Simulation summary

| crystal | space group | method | result | measured |
|---|---|---|---|---|
| Tl2Ti(BO3)2 | R-3 | r²SCAN+rVV10 | calculated density 6.20 g/cm^3; energy relative to competing phases 10 meV per atom; E_coh per atom 5.93 eV/atom | - |
| Nb3Co3Sb4 | I-43d | r²SCAN+rVV10 | calculated density 9.13 g/cm^3; energy relative to competing phases 234 meV per atom; E_coh per atom 4.78 eV/atom | - |
| Zr5Pb3O | P63/mcm | DFT-PBEsol | calculated density 10.11 g/cm^3; N(E_F) 0.52 per eV per atom | - |
| Mn2Ni2SbAs | P-4m2 | DFT-r2SCAN | calculated density 7.39 g/cm^3; energy relative to competing phases 19 meV per atom; E_coh per atom 3.91 eV/atom; N(E_F) 0.30 per eV per atom | - |
| Ba3AlO4Cl | I4/mcm | DFT-r2SCAN | calculated density 5.25 g/cm^3; E_coh per atom 5.37 eV/atom | - |
| K2Tl2SiTe4 | Cc | r²SCAN+rVV10 | calculated density 5.33 g/cm^3; energy relative to competing phases 22 meV per atom; E_coh per atom 3.00 eV/atom | - |
| Na2Pd(SeO4)2 | P-1 | DFT-PBE | calculated density 3.50 g/cm^3; energy relative to competing phases -4 meV per atom; E_coh per atom 3.76 eV/atom | - |
| Pb2PoSe | P4/mmm | r²SCAN+rVV10 | calculated density 8.88 g/cm^3; energy relative to competing phases 65 meV per atom; E_coh per atom 3.27 eV/atom | - |
| ZrRuGa | P-62m | DFT-PBE | calculated density 8.50 g/cm^3; E_coh per atom 5.78 eV/atom; N(E_F) 0.80 per eV per atom | - |
| CsAgO2 | Cmcm | DFT-r2SCAN | calculated density 4.68 g/cm^3; energy relative to competing phases -39 meV per atom; E_coh per atom 3.07 eV/atom | - |
| VO | Cmcm | r²SCAN+U | calculated density 5.55 g/cm^3; energy relative to competing phases 19 meV per atom | VO (rock-salt, Fm-3m): density 5.758 g/cm³ (287 K) |
| EuMg3SiN4 | I41/a | DFT-r2SCAN | calculated density 4.59 g/cm^3; energy relative to competing phases -10 meV per atom; E_coh per atom 4.64 eV/atom | - |
| Sc3W15In2 | P4/mmm | DFT-PBE | calculated density 14.78 g/cm^3; energy relative to competing phases 37 meV per atom; E_coh per atom 7.21 eV/atom; N(E_F) 0.50 per eV per atom | - |
| VMnP2 | Pmn21 | DFT-r2SCAN | calculated density 5.00 g/cm^3; energy relative to competing phases 6 meV per atom; E_coh per atom 4.40 eV/atom; N(E_F) 0.22 per eV per atom | - |
| MoOF3 | P42/mnm | r²SCAN+rVV10 | calculated density 4.38 g/cm^3; energy relative to competing phases 99 meV per atom; E_coh per atom 4.81 eV/atom; N(E_F) 0.60 per eV per atom | - |
| orthorhombic BaCl2 | Pnma | DFT-r2SCAN | calculated density 3.89 g/cm^3; energy relative to competing phases -2876 meV per atom; E_coh per atom 4.49 eV/atom | density 3.888 g/cm³ (orthorhombic C23), cohesive energy 305.5 kcal/mol |
| Hf2V3Ru | P63/mmc | DFT-r2SCAN | calculated density 10.50 g/cm^3; energy relative to competing phases -36 meV per atom; E_coh per atom 5.83 eV/atom; N(E_F) 0.60 per eV per atom | - |
| Rh2Be3 | I4/mmm | DFT-r2SCAN | calculated density 7.65 g/cm^3; energy relative to competing phases 38 meV per atom; E_coh per atom 5.05 eV/atom; N(E_F) 0.26 per eV per atom | - |
| Se | C2/m | rev-vdW-DF2 | calculated density 5.46 g/cm^3; N(E_F) 0.015 per eV per atom | Se (hexagonal-rhombohedral (grey, metallic), P3121): density 4.82 g/cm³ |
| RuRhGeAs3 | Pm | DFT-r2SCAN | calculated density 8.20 g/cm^3; E_coh per atom 4.45 eV/atom; N(E_F) 0.157 per eV per atom | - |
| SrBiI | P4/nmm | DFT-PBE | calculated density 6.43 g/cm^3; energy relative to competing phases -1 meV per atom; E_coh per atom 2.98 eV/atom; N(E_F) 0.31 per eV per atom | - |
| Re3Os4N | P-6m2 | DFT-r2SCAN | calculated density 21.09 g/cm^3; energy relative to competing phases 51 meV per atom; E_coh per atom 7.53 eV/atom; N(E_F) 0.53 per eV per atom | - |
| CrNiAs | P4/nmm | DFT-PBE | calculated density 7.64 g/cm^3; energy relative to competing phases 29 meV per atom; E_coh per atom 4.14 eV/atom; N(E_F) 0.23 per eV per atom | - |
| AcPdBi | P63mc | DFT-r2SCAN | calculated density 10.43 g/cm^3; energy relative to competing phases -53 meV per atom; E_coh per atom 4.33 eV/atom; N(E_F) 0.08 per eV per atom | - |
| KLi5Se3 | Amm2 | r²SCAN+rVV10 | calculated density 2.86 g/cm^3; E_coh per atom 3.29 eV/atom | - |
| Mn2B | I4/mcm | DFT-PBE | calculated density 7.55 g/cm^3; energy relative to competing phases 5 meV per atom; E_coh per atom 5.08 eV/atom; N(E_F) 0.60 per eV per atom | density 7.18 g/cm³ (tetragonal, theoretical density) |
| Ag2Al | Cmcm | DFT-r2SCAN | calculated density 8.18 g/cm^3; energy relative to competing phases 7 meV per atom; E_coh per atom 3.16 eV/atom; N(E_F) 0.26 per eV per atom | Ag2Al (Mg type (hP2), P63/mmc): density 8.12 g/cm³ |
| KCuMnS2 | Cmmm | DFT-PBE | calculated density 3.63 g/cm^3; energy relative to competing phases 27 meV per atom; E_coh per atom 3.64 eV/atom | - |
| Na3Fe4O7 | P1 | r²SCAN+U | calculated density 3.61 g/cm^3; energy relative to competing phases 45 meV per atom | - |
| MnSe | Pm-3n | DFT-r2SCAN | calculated density 5.06 g/cm^3; energy relative to competing phases 286 meV per atom; E_coh per atom 3.53 eV/atom | MnSe (Fm-3m): density 5.55 g/cm³ (288 K); MnSe (α, Fm-3m): cohesive energy 697.5 kJ/mol (298 K, mass spectrometry) |
| TaNbOs | Cmmm | DFT-r2SCAN | calculated density 15.58 g/cm^3; energy relative to competing phases 37 meV per atom; E_coh per atom 7.83 eV/atom; N(E_F) 0.59 per eV per atom | - |
| lacunar spinel AlMo4S8 | F-43m | DFT-PBE | calculated density 4.71 g/cm^3; energy relative to competing phases 26 meV per atom; E_coh per atom 4.94 eV/atom; N(E_F) 0.76 per eV per atom | - |